{"formula": "AgVCl5", "sg": "C2/c", "xc": "r2SCAN+U+rVV10", "site moments (V) [μB]": 0.91}